{"formula": "a-SiO1.22N0.52 on top of GaN", "xc": "r2SCAN with hybrid band edges", "remark": "a learned potential made the glass; this method failed a lab check: barrier for electrons", "conduction band offset (CBO, barrier for electrons) [eV]": 3.23}
{"formula": "Cr3Co(111) surface", "sg": "No. 223", "case": "Co termination above 3 Cr", "xc": "r²SCAN", "work function Φ [eV]": 4.10}
{"formula": "ZnZrF6", "sg": "No. 225", "case": "electron transport", "xc": "HSE06 with spin–orbit coupling", "remark": "The electrons are so heavy that they may hop rather than move in bands, which the calculation assumes", "S (900 K, doping 1e+18 cm⁻³) [μV K⁻¹]": -933, "S (900 K, doping 1e+19 cm⁻³) [μV K⁻¹]": -735, "S (900 K, doping 1e+20 cm⁻³) [μV K⁻¹]": -537, "S (900 K, doping 1e+21 cm⁻³) [μV K⁻¹]": -338}
{"formula": "InAl3BAs5", "sg": "No. 160", "xc": "GFN1-xTB (tight binding)", "lowest ω_opt(Γ) (< 0 if imaginary) [cm^-1]": -27.45}